Calculated properties

formula & space group & theory & E$_{f}$ [eV/atom] \\
\hline
barium titanium sulfide (Ba$_{3}$TiS$_{5}$) & #140 & DFT-PBE & -1.92 \\